## rhombohedral ZnSn(SO₄)₂ (space group No. 148)
r2SCAN meta-GGA results
atomic volume: 12 Å³/atom

## tetragonal Hf₂ZrRh (space group No. 123), uniaxial [110] strain of +0.8%
PET-MAD-S 1.6 (machine-learned potential) results
lowest q = 0 optical phonon frequency ν_opt (minus sign if imaginary): 82.76 cm⁻¹

## monoclinic Rb₂SmHoTe₄ (space group No. 10)
r2SCAN+rVV10 shifted to the HSE06 gap results
long-wavelength refractive index: 2.48
high-frequency relative permittivity: 6.17
n(589 nm): 2.80
long-wavelength Δn: 0.162
optical birefringence at 589 nm: 0.303
direct absorption onset at α = 1 μm⁻¹: 2.74 eV

## triclinic Sr₂Ru₇O₁₈(001) slab (space group No. 2), top layer O, then Sr
r2SCAN meta-GGA results
work function: 4.9 eV

## orthorhombic CaIn₂Ga₄ (space group No. 63)
r2SCAN meta-GGA results
Drude plasma energy ħΩ_p: 4.70 eV
√⟨v_F²⟩: 8.11 ×10⁵ m/s
ρλ: 19.6 ×10⁻¹⁶ Ω m²
ω_p,min: 2.42 eV
largest principal value of ω_p: 5.52 eV
ρ × λ (best axis): 14.5 ×10⁻¹⁶ Ω m²

## Ta2WTi (space group Fm-3m)
rSCAN results
computed bandgap energy: 0.0 eV

## triclinic Ag₂Nb₄O₇(SeO₃)₄ (space group No. 2)
r2SCAN meta-GGA results
compression modulus: 64 GPa

## Sc5Mg2 (space group I4/mmm)
r2SCAN meta-GGA results
reflectivity for light of wavelength 450 nm: 46 %
reflectivity for light of wavelength 550 nm: 57 %
reflectivity for light of wavelength 633 nm: 57 %
reflectivity for light of wavelength 650 nm: 57 %

## tetragonal Sr₄SbBiO (space group No. 107)
HSE06 hybrid DFT results
computed bandgap energy: 1.6 eV

## HfZrO4 (space group Pc), vacancy of Hf next to a vacancy of O, an ordered alloy
PBE0 results
remark: v_Hf–v_O(-4) may not be converged; v_Hf can rearrange into a lower defect
complex binding energy (V_Hf (q = -4) + V_O (q = 0) ⇌ (V_Hf–V_O) (q = -4), positive = bound): 0.26 eV

## monoclinic Sr₂MgCu₆Zn (space group No. 12)
r2SCAN meta-GGA results
3d orbital population per Cu atom (occupied states): 9.8
normalized first moment of the occupied Cu 3d projected density of states about E_F: -3.06 eV
3d orbital population per Zn atom (occupied states): 10
normalized first moment of the occupied Zn 3d projected density of states about E_F: -7.45 eV

## CdTe(110) (F4̄3m) on LaScO₃(100) (Pnma)
r2SCAN+rVV10 with HSE06 band edges results
VBO (CdTe − LaScO₃): 2.46 eV
CBO (CdTe − LaScO₃): -2.08 eV